Calculated properties

Al<sub>0.5</sub>In<sub>0.5</sub>N [#186], random substitutional alloy / HSE06 / theoretical electronic band gap E<sub>g</sub> with SOC included: 2.46 eV / theoretical bandgap bowing coefficient b: 2.71 eV; vs experiment: In0.5Al0.5N (alloy, wurtzite, P63mc): optical gap = 2.56 eV (film, sputtered on sapphire, degenerate n-type 10^20-10^21 cm-3, Burstein-Moss shifted)
Bi2MgRhO6 [P21/c] / r²SCAN / theoretical electronic band gap E<sub>g</sub> with SOC included: 0.00 eV